HgZnSe2 [Cm]
functional: r2SCAN+rVV10 and r2SCAN
highest electromechanical coupling k² in the thickness-shear mode: 2.4 %
largest effective transverse piezoelectric coefficient of a clamped film: 0.36 C/m2
highest figure of merit for piezoelectric energy harvesting: 1.0 GPa

tetragonal Cu2InAlTe4 [I-42m]
functional: r2SCAN+rVV10 and r2SCAN
highest electromechanical coupling k² in the thickness-shear mode: 0.0 %
largest effective transverse piezoelectric coefficient of a clamped film: 0.04 C/m2
highest figure of merit for piezoelectric energy harvesting: 0.01 GPa

hexagonal Li2O2 [P-62m]
functional: r²SCAN
highest electromechanical coupling k² in the thickness-shear mode: 1.2 %
largest effective transverse piezoelectric coefficient of a clamped film: 0.28 C/m2
highest figure of merit for piezoelectric energy harvesting: 1.3 GPa

monoclinic SrCa2(TeO3)3 [P21]
functional: r²SCAN
highest electromechanical coupling k² in the thickness-shear mode: 2.3 %
largest effective transverse piezoelectric coefficient of a clamped film: 0.26 C/m2
highest figure of merit for piezoelectric energy harvesting: 0.84 GPa

rhombohedral NiSc2TiO6 [R3]
functional: r2SCAN+U and HSE06
highest electromechanical coupling k² in the thickness-shear mode: 1.3 %
largest effective transverse piezoelectric coefficient of a clamped film: 0.28 C/m2
highest figure of merit for piezoelectric energy harvesting: 0.46 GPa

rhombohedral CaSc2HfO6 [R3]
functional: r²SCAN
highest electromechanical coupling k² in the thickness-shear mode: 1.1 %
largest effective transverse piezoelectric coefficient of a clamped film: 0.45 C/m2
highest figure of merit for piezoelectric energy harvesting: 1.4 GPa

Sn2SeS [Pmn21]
functional: r2SCAN+rVV10 and r2SCAN
highest electromechanical coupling k² in the thickness-shear mode: 1.4 %
largest effective transverse piezoelectric coefficient of a clamped film: 0.36 C/m2
highest figure of merit for piezoelectric energy harvesting: 0.57 GPa

Sr2MnHfS5 [Cmc21]
functional: r2SCAN and PBEsol+U
highest electromechanical coupling k² in the thickness-shear mode: 4.3 %
largest effective transverse piezoelectric coefficient of a clamped film: 0.38 C/m2
highest figure of merit for piezoelectric energy harvesting: 0.98 GPa

δ-GaSe
functional: r2SCAN+rVV10 and r2SCAN
highest electromechanical coupling k² in the thickness-shear mode: 0.0 %
largest effective transverse piezoelectric coefficient of a clamped film: 0.01 C/m2
highest figure of merit for piezoelectric energy harvesting: 0 GPa

cubic Tb3Cu3Sb4 [I-43d]
functional: r²SCAN
highest electromechanical coupling k² in the thickness-shear mode: 3.1 %
largest effective transverse piezoelectric coefficient of a clamped film: 0.74 C/m2
highest figure of merit for piezoelectric energy harvesting: 2.0 GPa

tetragonal GaZrSbO6 [P42nm]
functional: r²SCAN
highest electromechanical coupling k² in the thickness-shear mode: 1.0 %
largest effective transverse piezoelectric coefficient of a clamped film: 0.53 C/m2
highest figure of merit for piezoelectric energy harvesting: 1.8 GPa

NiSc2SnO6 [R3]
functional: r2SCAN+U and HSE06
highest electromechanical coupling k² in the thickness-shear mode: 1.1 %
largest effective transverse piezoelectric coefficient of a clamped film: 0.51 C/m2
highest figure of merit for piezoelectric energy harvesting: 2.2 GPa

tetragonal AgAlGeS4 [I-4]
functional: r²SCAN
highest electromechanical coupling k² in the thickness-shear mode: 2.0 %
largest effective transverse piezoelectric coefficient of a clamped film: 0.24 C/m2
highest figure of merit for piezoelectric energy harvesting: 0.86 GPa

PKU-5 (Al4B6O15)
functional: r²SCAN
highest electromechanical coupling k² in the thickness-shear mode: 0.8 %
largest effective transverse piezoelectric coefficient of a clamped film: 0.20 C/m2
highest figure of merit for piezoelectric energy harvesting: 0.9 GPa

hexagonal Er3NiGaS7 [P63]
functional: r2SCAN and HSE06
highest electromechanical coupling k² in the thickness-shear mode: 2.2 %
largest effective transverse piezoelectric coefficient of a clamped film: 0.44 C/m2
highest figure of merit for piezoelectric energy harvesting: 1.5 GPa

hexagonal InGaS3 [P61]
functional: r²SCAN
highest electromechanical coupling k² in the thickness-shear mode: 0.1 %
largest effective transverse piezoelectric coefficient of a clamped film: 0.06 C/m2
highest figure of merit for piezoelectric energy harvesting: 0.04 GPa

tetragonal SnGeSe4 [P-42c]
functional: r2SCAN+rVV10 and r2SCAN
highest electromechanical coupling k² in the thickness-shear mode: 0.4 %
largest effective transverse piezoelectric coefficient of a clamped film: 0.11 C/m2
highest figure of merit for piezoelectric energy harvesting: 0.13 GPa

Hf3O3N2 [Cm]
functional: r²SCAN
highest electromechanical coupling k² in the thickness-shear mode: 0.3 %
largest effective transverse piezoelectric coefficient of a clamped film: 0.23 C/m2
highest figure of merit for piezoelectric energy harvesting: 0.5 GPa

trigonal Mg2ZnSb2 [P3m1]
functional: r²SCAN
highest electromechanical coupling k² in the thickness-shear mode: 16.6 %
largest effective transverse piezoelectric coefficient of a clamped film: 0.95 C/m2
highest figure of merit for piezoelectric energy harvesting: 2.7 GPa

monoclinic AuGaS2 [Cc]
functional: r²SCAN
highest electromechanical coupling k² in the thickness-shear mode: 1.7 %
largest effective transverse piezoelectric coefficient of a clamped film: 0.23 C/m2
highest figure of merit for piezoelectric energy harvesting: 0.65 GPa